## rhombohedral SrAsH [R3m], biaxial ε∥ = -0.75%, (0001) plane
vdW-DF-cx results
volume: 21.6 Å³ per atom

## CdGeO3 ilmenite [R-3]
DFT (r2SCAN) results
distance to the next valence band: 0.00 eV

## LaTa3O9 [Pnma]
hybrid DFT (HSE06) results
magnetic moment: 0.00 μB per atom

## trigonal Sr3FeTc2O9 [P-3m1]
r²SCAN+U results
mean Bader basin volume (Sr): 15.8 Å³
mean Bader basin volume (Fe): 7.2 Å³
mean Bader basin volume (Tc): 9.6 Å³
mean Bader basin volume (O): 12.2 Å³

## Nb2GaC [R3m]
DFT (r2SCAN) results
root mean square Fermi speed: 0.53 ×10⁶ m/s
coupling weighted logarithmic mean phonon energy: 23 meV
coupling weighted root mean square phonon energy: 34 meV
lambda times mean square phonon energy: 500 meV²
phonon energy below which half of lambda lies: 23 meV
highest phonon energy: 80 meV

## Er2SiO5 [P21/c], at 600 K
DFT (r2SCAN) results
frequency below which heat is carried in 100 nm grains (50%): 62 cm-1
frequency below which heat is carried in 100 nm grains (90%): 415 cm-1

## monoclinic Na2MgIrO4 [P2/m]
DFT (r2SCAN) results
site moments (Ir): 0.47 μB

## Y5Cr2C7 [Cmmm]
DFT (r2SCAN) results
magnetic moment: 0.00 μB per atom

## orthorhombic Rb2MnGeS4 [Fddd]
hybrid DFT (HSE06) results
computed band gap: 3.12 eV

## tetragonal Cs2SnI2Br4 [I4/mmm]
r²SCAN+rVV10 results
volume: 37.9 Å³ per atom

## triclinic Zr6CuO [P-1]
DFT (r2SCAN) results
states at the Fermi level per eV per atom of its element (Zr 4d): 0.83
states at the Fermi level per eV per atom of its element (Cu 3d): 0.18
states at the Fermi level per eV per atom of its element (O 2p): 0.039

## ZnSi0.5Ge0.5N2 [Pna21], random solid solution
DFT (r2SCAN) results
formation energy: -0.65 eV per atom

## monoclinic TaSe3 [P21/m]
r²SCAN+rVV10 results
mean Bader basin volume (Ta): 13.1 Å³
mean Bader basin volume (Se): 24.1 Å³

## β-Th
DFT (r2SCAN) results
unscreened plasma energy of free electrons: 6.56 eV
lowest plasmon: 11.67 eV
plasmonic quality −ε1/ε2 at 633 nm: 0.78
sunlight absorbed by an opaque piece: 20 %
daylight through a 10 nm film: 12 %
mean interband ε2 from 800 to 2500 nm: 85

## cubic Ca2AuSn [Fm-3m]
DFT (r2SCAN) results
mean Bader charge (Ca): 1.37 e
mean Bader charge (Au): -1.32 e
mean Bader charge (Sn): -1.42 e

## TiC(100) [Fm-3m] on NdSb(100) [Fm-3m]
r²SCAN+rVV10 results
work of separation: 1.08 J/m²
shortest distance across: 2.25 Å
contact potential: 0.547 eV

## LaRu4P12 [Im-3]
RPBE results
isotropic shear modulus: 97.3 GPa
isotropic Young's modulus: 241 GPa
isotropic Poisson's ratio: 0.241
elastic constant C11: 279 GPa
elastic constant C12: 93.5 GPa
elastic constant C13: 93.5 GPa

## orthorhombic Zr2AlGe3 [Amm2]
DFT (r2SCAN) results
volume: 18.1 Å³ per atom

## hexagonal LuGaO3 [P63cm], temperature: 300
hybrid DFT (HSE06) results
lattice thermal conductivity along c at 300 K by the Boltzmann equation in HSE06: 15.55 W/(m K)

## cubic La3Cu3Bi4 [I-43d], at T = 600 K
r²SCAN+rVV10 results
frequency below which heat is carried (50%): 42 cm-1
frequency below which heat is carried (90%): 84 cm-1

## CaIr3Ga4 [P4/mmm]
DFT (r2SCAN) results
nearest neighbours (Ir–Ir): 2.46 Å
nearest neighbours (Ir–Ga): 2.52 Å
nearest neighbours (Ca–Ir): 3.19 Å

## cubic ZrOS, native Zr interstitial, growth conditions giving the lowest defect formation energy
r²SCAN with HSE06 band edges results
formation energy with Fermi level in mid gap: 4.84 eV

## rhombohedral Ba3GdInS6 [R-3c]
r²SCAN+rVV10 results
field gradient Vzz (Ba): 4.56 ×10²¹ V/m²
field gradient's asymmetry (Ba): 0.04
quadrupole coupling size (Ba): 26.0 MHz
highest NQR line (Ba): 13.0 MHz
field gradient Vzz (Gd): -13.9 ×10²¹ V/m²
field gradient's asymmetry (Gd): 0.00

## tetragonal LaTc2Si2B [P4/mmm]
DFT (r2SCAN) results
states at the Fermi level: 0.30 per eV per atom